Calculated properties

Compound, Space group, Functional, Result
Li1 O6 Re1 Sr2, P21/c, r2SCAN, volume of the unit cell (20 atoms) 244.6 Å³
EuFeC2, Amm2, r2SCAN, volume of the unit cell 108.2 Å³; number of formula units Z 2